Computed values

formula; symmetry; theory; result
Ni8SnGe; C2/m; HSE03; "unit cell volume 255.3 Å³; number of formula units Z 2; volume per atom 12.76 Å³"
Pd2CdAuZn; Cmcm; PBEsol; "unit cell volume 310.6 Å³; number of atoms in the cell 20; volume per atom 15.53 Å³"